HfZr2N in C2 by HSE06 => density of states within about 0.4 eV of the Fermi level 0.347 states/eV per atom, energy of mixing from Hf3N and Zr3N in the P6322 structure -0.984 meV/atom